Calculated properties

With DFT (r2SCAN), we obtain for Mg3Pt4Cu in P4/mmm a unit cell volume of 119.1 Å³ and a number of atoms in the cell of 8.
With DFT (PBE), we obtain for LiTaN2 in R-3m a unit cell volume (hexagonal axes, 12 atoms) of 126.7 Å³ and a volume per atom of 10.56 Å³.
With PET-OMat-S (machine-learned potential), we obtain for TiNbMoAl5 in P4/mmm a unit cell volume of 128.4 Å³ and a number of atoms in the cell of 8.
With PET-OMat-S (machine-learned potential), we obtain for Co4VZrSi4 in C2/m a unit cell volume of 260.6 Å³ and a number of atoms in the cell of 20.
Calculations on β-manganese sulfide in F-43m with hybrid DFT (HSE06) yield a unit cell volume (Z = 4) of 177.1 Å³ and a volume per atom of 22.14 Å³.
With DFT (PBEsol), we obtain for PdSi3P4 in I-42m a unit cell volume (Z = 2) of 291.6 Å³ and a volume per atom of 18.22 Å³.
Calculations on LaCu2 in P6/mmm with B3LYP yield a unit cell volume of 66.33 Å³, a number of atoms in the cell of 3 and a volume per atom of 22.11 Å³.
With PET-OMat-S (machine-learned potential), we obtain for Zr5MnRh4 in P4/mmm a unit cell volume of 174.8 Å³, a number of formula units Z of 1 and a volume per atom of 17.48 Å³.
Calculations on silicon (Si) with AM05 yield a unit cell volume of 162.2 Å³ and a number of atoms in the cell of 8.
With r2SCAN+rVV10, we obtain for CdSnSbP in Cc a unit cell volume of 470.6 Å³ and a number of formula units Z of 4.
Calculations on NaReO2F2 in Cmcm with DFT (r2SCAN) yield a unit cell volume (24 atoms) of 319.9 Å³ and a volume per atom of 13.33 Å³.
With DFT (PBEsol), we obtain for ScVGe in I4/mmm a unit cell volume (12 atoms) of 198.5 Å³.
Calculations on orthorhombic palladium monosilicide with DFT (PBE) yield a unit cell volume (8 atoms) of 120.4 Å³.
Calculations on KIrSe2 in P-3m1 with MACE-MPA-0 (machine-learned potential) yield a unit cell volume of 95.63 Å³, a number of formula units Z of 1 and a volume per atom of 23.91 Å³.
With DFT (PBE), we obtain for Pd3Au3Sn2 in R-3m a unit cell volume (hexagonal axes, 24 atoms) of 435.2 Å³.
With r2SCAN+rVV10, we obtain for MgIn10Se10S6 in R3m a unit cell volume (hexagonal axes) of 2033 Å³ and a number of formula units Z of 3.
Calculations on RbLaV2O6 in Fm-3m with PET-OMat-S (machine-learned potential) yield a unit cell volume (40 atoms) of 484.0 Å³ and a volume per atom of 12.10 Å³.
Calculations on Li8Te3S in Pm-3m with PET-OMAD-S (machine-learned potential) yield a unit cell volume (12 atoms) of 244.6 Å³.
With GFN1-xTB (tight binding), we obtain for Al3P2As in C222 a unit cell volume of 514.5 Å³ and a number of formula units Z of 4.
With DFT (PBE), we obtain for TaW2 in Fmmm a unit cell volume of 200.7 Å³ and a number of atoms in the cell of 12.
With DFT (r2SCAN), we obtain for Ag2ZnGeTe4 in I-4 a unit cell volume of 488.6 Å³ and a number of atoms in the cell of 16.
With DFT (PBE), we obtain for V2CrCo3Ga2 in Pn-3m a unit cell volume of 193.4 Å³ and a number of atoms in the cell of 16.
With r2SCAN+SOC, we obtain for BaCaAu2Ag2 in P-3m1 a unit cell volume of 153.4 Å³ and a number of formula units Z of 1.
Calculations on yttrium scandate (YScO3) in P3m1 with DFT (PBE) yield a unit cell volume of 62.99 Å³ and a number of atoms in the cell of 5.
Calculations on Pd5ZnP in P4/mmm with PET-OMat-S (machine-learned potential) yield a unit cell volume (Z = 1) of 105.6 Å³.
Calculations on Co3RhGa4 in Pmmm with DFT (r2SCAN) yield a unit cell volume (8 atoms) of 97.68 Å³.
With MACE-MPA-0 (machine-learned potential), we obtain for Zr4O7Te in Pmm2 (remark: doubtful: it relaxed to a cell whose proportions differ from the given one's by over 8%) a unit cell volume of 187.8 Å³ and a number of atoms in the cell of 12.
Calculations on cesium tetrafluoromanganate(II) (Cs2MnF4) in I4/mmm with DFT (r2SCAN) yield a unit cell volume (Z = 2) of 275.5 Å³.
With SevenNet-0 (machine-learned potential), we obtain for B2Al2PAs3 in Cm a unit cell volume (16 atoms) of 286.9 Å³ and a volume per atom of 17.93 Å³.
Calculations on Ti4CN3 in Pm-3m with DFT (PBE) yield a unit cell volume of 77.75 Å³ and a number of formula units Z of 1.
Calculations on CaMgSe2 in P4/mmm with vdW-DF-cx yield a unit cell volume (Z = 1) of 94.47 Å³.
With RPBE, we obtain for TaNbP2 in P-6 a unit cell volume (12 atoms) of 222.7 Å³.